Calculated properties

VRuCoPt [Pmmm] was studied in r²SCAN, where its ΔE_f equals -0.27 eV atom⁻¹.